Calculated properties

Formula; Method; Remark; Result
Ta3Au deposited on c-BN(001); r2SCAN with HSE06 band edges; this method failed its lab check; "barrier height ΦBn 3.45 eV; barrier height ΦBp 2.34 eV"
Ni(001)/Al-terminated γ-LiAlO2-type LiAlO2(101) interface; r2SCAN+rVV10 with HSE06 band edges; -; barrier height ΦBn 3.24 eV
Ta(110)/Ag2O(110) stack; r2SCAN+rVV10 with HSE06 band edges; this method failed a lab check: a barrier's change between two metals on one substrate; "barrier height ΦBn 0.000628 eV; barrier height ΦBp 1.03 eV"
Pnma TiSi(210) on Aea2 Si2CN4(100); r2SCAN+rVV10 with HSE06 band edges; this method failed a lab check: a barrier's change between two metals on one substrate; "barrier height ΦBn 2.86 eV; barrier height ΦBp 2.91 eV"